Calculated properties

r²SCAN predicts that the (010) surface of CaMgSi2O6 in C2/c (ending in Mg over 2 O, from the bulk band edges) has a surface ionization potential (IP) of 7.83 eV.

r²SCAN+U gives the Ag1 Co1 F5 (001) surface in C2/c, No. 15 (terminated by a half-occupied layer of F, with F and F beneath, from the bulk band edges) a surface ionization potential (IP) of 8.64 eV.

HSE06 predicts that the O8 Pt3 Sr2 (20-25) surface in R-3m, No. 166 (Sr-terminated, with 4 O beneath, from the bulk band edges) has a surface ionization potential (IP) of 4.97 eV.

r²SCAN predicts that the barite-type BaCrO4 (001) surface (O-terminated, with O and Ba beneath, from the bulk band edges) has a surface ionization potential (IP) of 7.65 eV.